crystal; space group; functional; conventional cell volume [Å³]; number of formula units Z; volume per atom [Å³]
Al7Cu5Y; Imm2; r²SCAN; 379.9; 2; 14.61